[r²SCAN] CaAg2Ge2 [P4/nmm]: real permittivity ε′ at 633 nm = -8.3, optical dielectric constant (imaginary part, 633 nm) = 6.8
[r²SCAN] K2Cu2TiS4 [P42/mcm]: distance to the convex hull = 0.0 meV per atom, energy of cohesion = 4.12 eV atom⁻¹, mass density = 3.22 g/cm^3
[r2SCAN+rVV10] Cd0.636Pb0.364Te [F-43m], random solid solution (remark: The cell didn't keep the structure that is given, since the atoms of one kind of site moved 0.83 Å together, its atoms lie 0.57 Å (rms) from their sites and it was strained by 42%, so its values are those of a distorted form; The semilocal gap was 0.15 eV narrower at other k-points than at the end members' valleys, so the gap is too wide by about that): mean atomic volume = 30 Å³ per atom
[r²SCAN] ordered BeIn0.75Al0.25BS4 [P-4]: compression modulus = 72 GPa